Computed values

BaSrPdSi3 (Fmmm, #69)
functional: r2SCAN
resistivity times mean free path along worst axis: 69.2 ×10⁻¹⁶ Ω m²